DFT results

crystal	symmetry	functional	remark	total spin moment per formula unit [μB]
Co3N	P6322	DFT (PBE)	other calculations of this phase find no net moment	2.70